Task: estimate the r2SCAN meta-GGA result for cubic Sc3HfN4 (No. 221).
Answer: ΔR between polarizations at 555 nm 0 points